crystal; space group; method; result
CdGe₂O₅; P1̄; DFT (r2SCAN); "√⟨u_a²⟩ of O at 298 K 0.078 Å; √⟨u_b²⟩ of O at 298 K 0.081 Å; rms thermal displacement of O atoms parallel to c at 298 K 0.082 Å"
CuIn₂PS₂; I4̄m2; DFT (r2SCAN); "rms thermal displacement of Cu atoms parallel to c at 298 K 0.143 Å; Cu RMS displacement ⊥ c at 298 K 0.132 Å; rms thermal displacement of In atoms parallel to c at 298 K 0.105 Å; In RMS displacement ⊥ c at 298 K 0.101 Å; rms thermal displacement of P atoms parallel to c at 298 K 0.098 Å; P RMS displacement ⊥ c at 298 K 0.097 Å"
Cu₂MnSiTe₄; I4̄2m; r2SCAN+rVV10; "rms thermal displacement of Cu atoms parallel to c at 298 K 0.137 Å; Cu RMS displacement ⊥ c at 298 K 0.131 Å; rms thermal displacement of Mn atoms parallel to c at 298 K 0.137 Å; Mn RMS displacement ⊥ c at 298 K 0.123 Å; rms thermal displacement of Si atoms parallel to c at 298 K 0.099 Å; Si RMS displacement ⊥ c at 298 K 0.104 Å"
MgGe₂O₅; P1̄; DFT (r2SCAN); "√⟨u_a²⟩ of O at 298 K 0.068 Å; √⟨u_b²⟩ of O at 298 K 0.071 Å; rms thermal displacement of O atoms parallel to c at 298 K 0.072 Å"
Sr3ScP3; Pnma; r2SCAN+rVV10; "√⟨u_a²⟩ of Sr at 298 K 0.104 Å; √⟨u_b²⟩ of Sr at 298 K 0.101 Å; rms thermal displacement of Sr atoms parallel to c at 298 K 0.103 Å; √⟨u_a²⟩ of Sc at 298 K 0.093 Å; √⟨u_b²⟩ of Sc at 298 K 0.089 Å; rms thermal displacement of Sc atoms parallel to c at 298 K 0.088 Å"
SrNi2P4; Fddd; DFT (r2SCAN); "√⟨u_a²⟩ of P at 298 K 0.074 Å; √⟨u_b²⟩ of P at 298 K 0.079 Å; rms thermal displacement of P atoms parallel to c at 298 K 0.073 Å"
C₈H₂₀Cu₃N₂O₁₄P₄; P1̄; r2SCAN+rVV10; "√⟨u_a²⟩ of N at 298 K 0.153 Å; √⟨u_b²⟩ of N at 298 K 0.117 Å; rms thermal displacement of N atoms parallel to c at 298 K 0.131 Å; √⟨u_a²⟩ of H at 298 K 0.200 Å; √⟨u_b²⟩ of H at 298 K 0.200 Å; rms thermal displacement of H atoms parallel to c at 298 K 0.219 Å"
K3Ta3Si2O13; P-62m; DFT (r2SCAN); "rms thermal displacement of O atoms parallel to c at 298 K 0.091 Å; O RMS displacement ⊥ c at 298 K 0.095 Å"
Zn2MoO4(SeO3); P21; DFT (r2SCAN); "√⟨u_a²⟩ of Se at 298 K 0.097 Å; √⟨u_b²⟩ of Se at 298 K 0.097 Å; rms thermal displacement of Se atoms parallel to c at 298 K 0.097 Å; √⟨u_a²⟩ of O at 298 K 0.127 Å; √⟨u_b²⟩ of O at 298 K 0.133 Å; rms thermal displacement of O atoms parallel to c at 298 K 0.132 Å"
Ce₃(BO₃)₂Cl₃; P6₃/m; r2SCAN+U; "rms thermal displacement of Ce atoms parallel to c at 298 K 0.111 Å; Ce RMS displacement ⊥ c at 298 K 0.081 Å; rms thermal displacement of B atoms parallel to c at 298 K 0.087 Å; B RMS displacement ⊥ c at 298 K 0.081 Å; rms thermal displacement of O atoms parallel to c at 298 K 0.136 Å; O RMS displacement ⊥ c at 298 K 0.100 Å"
Ba₃MgGe₂; Ibam; DFT (r2SCAN); "√⟨u_a²⟩ of Ba at 298 K 0.129 Å; √⟨u_b²⟩ of Ba at 298 K 0.134 Å; rms thermal displacement of Ba atoms parallel to c at 298 K 0.135 Å; √⟨u_a²⟩ of Mg at 298 K 0.128 Å; √⟨u_b²⟩ of Mg at 298 K 0.116 Å; rms thermal displacement of Mg atoms parallel to c at 298 K 0.131 Å"
horváthite-(Y) (NaY(CO₃)F₂); -; DFT (r2SCAN); "√⟨u_a²⟩ of F at 298 K 0.130 Å; √⟨u_b²⟩ of F at 298 K 0.090 Å; rms thermal displacement of F atoms parallel to c at 298 K 0.100 Å"
Ca5TeSe4; I4/m; r2SCAN+rVV10; "rms thermal displacement of Ca atoms parallel to c at 298 K 0.100 Å; Ca RMS displacement ⊥ c at 298 K 0.099 Å; rms thermal displacement of Te atoms parallel to c at 298 K 0.085 Å; Te RMS displacement ⊥ c at 298 K 0.092 Å; rms thermal displacement of Se atoms parallel to c at 298 K 0.094 Å; Se RMS displacement ⊥ c at 298 K 0.092 Å"
YGeF₇; P2₁; DFT (r2SCAN); "√⟨u_a²⟩ of Y at 298 K 0.073 Å; √⟨u_b²⟩ of Y at 298 K 0.073 Å; rms thermal displacement of Y atoms parallel to c at 298 K 0.070 Å; √⟨u_a²⟩ of Ge at 298 K 0.070 Å; √⟨u_b²⟩ of Ge at 298 K 0.072 Å; rms thermal displacement of Ge atoms parallel to c at 298 K 0.067 Å"
La₄MnSi₃O₁₃; P6₃; r2SCAN+U; "rms thermal displacement of La atoms parallel to c at 298 K 0.068 Å; La RMS displacement ⊥ c at 298 K 0.073 Å; rms thermal displacement of Mn atoms parallel to c at 298 K 0.074 Å; Mn RMS displacement ⊥ c at 298 K 0.091 Å; rms thermal displacement of Si atoms parallel to c at 298 K 0.069 Å; Si RMS displacement ⊥ c at 298 K 0.066 Å"
RuAsP; P2/m; DFT (r2SCAN); "√⟨u_a²⟩ of P at 298 K 0.057 Å; √⟨u_b²⟩ of P at 298 K 0.065 Å; rms thermal displacement of P atoms parallel to c at 298 K 0.060 Å"
HfTiS4; C2/m; r2SCAN+rVV10; "√⟨u_a²⟩ of S at 298 K 0.089 Å; √⟨u_b²⟩ of S at 298 K 0.081 Å; rms thermal displacement of S atoms parallel to c at 298 K 0.088 Å"
MnHf4(PO4)6; R-3; r2SCAN+U; "rms thermal displacement of Mn atoms parallel to c at 298 K 0.075 Å; Mn RMS displacement ⊥ c at 298 K 0.128 Å; rms thermal displacement of Hf atoms parallel to c at 298 K 0.066 Å; Hf RMS displacement ⊥ c at 298 K 0.067 Å; rms thermal displacement of P atoms parallel to c at 298 K 0.080 Å; P RMS displacement ⊥ c at 298 K 0.068 Å"
NaSrBO₃; P2₁/c; DFT (r2SCAN); "√⟨u_a²⟩ of B at 298 K 0.077 Å; √⟨u_b²⟩ of B at 298 K 0.080 Å; rms thermal displacement of B atoms parallel to c at 298 K 0.078 Å; √⟨u_a²⟩ of O at 298 K 0.092 Å; √⟨u_b²⟩ of O at 298 K 0.095 Å; rms thermal displacement of O atoms parallel to c at 298 K 0.111 Å"
Cs₃FeBr₅; I4/mcm; r2SCAN+U+rVV10; "rms thermal displacement of Cs atoms parallel to c at 298 K 0.183 Å; Cs RMS displacement ⊥ c at 298 K 0.170 Å; rms thermal displacement of Fe atoms parallel to c at 298 K 0.137 Å; Fe RMS displacement ⊥ c at 298 K 0.173 Å; rms thermal displacement of Br atoms parallel to c at 298 K 0.185 Å; Br RMS displacement ⊥ c at 298 K 0.188 Å"
Ca2Pt3Al9; Cmcm; DFT (r2SCAN); "√⟨u_a²⟩ of Al at 298 K 0.072 Å; √⟨u_b²⟩ of Al at 298 K 0.073 Å; rms thermal displacement of Al atoms parallel to c at 298 K 0.085 Å"
CaPtO₃; Cmcm; DFT (r2SCAN); "√⟨u_a²⟩ of Ca at 298 K 0.067 Å; √⟨u_b²⟩ of Ca at 298 K 0.073 Å; rms thermal displacement of Ca atoms parallel to c at 298 K 0.079 Å; √⟨u_a²⟩ of Pt at 298 K 0.046 Å; √⟨u_b²⟩ of Pt at 298 K 0.053 Å; rms thermal displacement of Pt atoms parallel to c at 298 K 0.051 Å"
NaCoPO₄; P2₁/c; r2SCAN+U; "√⟨u_a²⟩ of Na at 298 K 0.132 Å; √⟨u_b²⟩ of Na at 298 K 0.142 Å; rms thermal displacement of Na atoms parallel to c at 298 K 0.119 Å; √⟨u_a²⟩ of Co at 298 K 0.109 Å; √⟨u_b²⟩ of Co at 298 K 0.103 Å; rms thermal displacement of Co atoms parallel to c at 298 K 0.096 Å"
EuPS₃; P2₁/c; DFT (r2SCAN); "√⟨u_a²⟩ of S at 298 K 0.119 Å; √⟨u_b²⟩ of S at 298 K 0.116 Å; rms thermal displacement of S atoms parallel to c at 298 K 0.113 Å"